Q: What does r2SCAN give for Y3AlN (space group Pm-3m, cubic)?
A: The 589 nm reflectivity is 55.09 %, the refractive index at a wavelength of 589 nm is 3.466, the absorption index k at 589 nm is 3.305, the refractive index at a wavelength of 193 nm is 1.155 and the absorption index k at 193 nm is 1.629.

Q: What does r2SCAN give for Mo3PtB4 (space group Pmmm, orthorhombic) (uniaxial strain ∥ [100]: +1.5%, transverse dimensions constant)?
A: The 589 nm reflectivity is 59.59 %, the refractive index at a wavelength of 589 nm is 3.188, the absorption index k at 589 nm is 3.744, the refractive index at a wavelength of 193 nm is 2.096 and the absorption index k at 193 nm is 2.296.

Task: estimate the PBEsol result for Ba2RuCoO6 (space group C2/m) (on the lattice of Sr2RuCoO6).
Answer: 589 nm reflectivity 24.77 %, refractive index at a wavelength of 589 nm 1.922, absorption index k at 589 nm 1.296, refractive index at a wavelength of 193 nm 1.652 and absorption index k at 193 nm 0.622

Q: What does HSE06+BSE give for K2Na2SSe (space group P4mm, tetragonal)?
A: The 589 nm reflectivity is 16.20 % and the refractive index at a wavelength of 589 nm is 2.347.

Task: estimate the PBEsol result for Li2Se2AsPS2 (space group Pm, monoclinic) (superlattice with 3/3 periodicity) (remark: doubtful).
Answer: 589 nm reflectivity 45.70 %, refractive index at a wavelength of 589 nm 2.908 and absorption index k at 589 nm 2.479

Task: estimate the PBEsol result for K2PdSe2 (space group Cmc21, orthorhombic) (lattice fixed to that of K2PdS2) (remark: doubtful).
Answer: 589 nm reflectivity 33.84 % and absorption index k at 589 nm 0.975

Task: estimate the PBEsol result for Ni2PdPtSi2 (space group P4mm, tetragonal) (superlattice with 1/1 periodicity).
Answer: 589 nm reflectivity 51.84 %, refractive index at a wavelength of 589 nm 3.190, absorption index k at 589 nm 2.989, refractive index at a wavelength of 193 nm 1.945 and absorption index k at 193 nm 1.967

Task: estimate the r2SCAN result for cubic antiperovskite Ca3GeO (space group Pm-3m, cubic) (+3% (001) biaxial strain).
Answer: 589 nm reflectivity 35.75 %, refractive index at a wavelength of 589 nm 3.331, absorption index k at 589 nm 1.407, refractive index at a wavelength of 193 nm 1.153 and absorption index k at 193 nm 1.534

Task: estimate the PBEsol result for CdNbO3 (space group R-3m) (on the lattice of CuNbO3) (remark: doubtful: a control may not isolate what it is meant to, or may not be quite as described).
Answer: 589 nm reflectivity 23.21 %, refractive index at a wavelength of 589 nm 2.580, absorption index k at 589 nm 0.789, refractive index at a wavelength of 193 nm 2.312 and absorption index k at 193 nm 1.957

Task: estimate the r2SCAN result for Ti4FeAl5 (space group P4/mmm, tetragonal).
Answer: 589 nm reflectivity 49.38 %, refractive index at a wavelength of 589 nm 3.226, absorption index k at 589 nm 2.763, refractive index at a wavelength of 193 nm 2.041 and absorption index k at 193 nm 2.575

Q: What does PBEsol give for InAlTe2 (space group I4/mcm, tetragonal) (input structure in space group C2/c)?
A: The 589 nm reflectivity is 48.19 %, the refractive index at a wavelength of 589 nm is 5.171, the absorption index k at 589 nm is 1.355, the refractive index at a wavelength of 193 nm is 1.030 and the absorption index k at 193 nm is 2.371.